Calculated properties

compound & symmetry & functional & conventional cell volume [Å³] & number of formula units Z & volume per atom [Å³] \\
\hline
In$_{2}$Ga$_{2}$AlSb$_{5}$ & C222$_{1}$, orthorhombic & PET-OMAD-S (machine-learned potential) & 1239 & 4 & 30.99 \\